Calculated properties

r2SCAN's bands fitted to HSE06's (with spin-orbit coupling) gives Sr2GeI2 (space group C2/m, no. 12) (temperature: 600, bands: hse06, doping: 19) a signed HSE06+SOC energy gap of the underlying bands (negative = overlap) of 0.48 eV.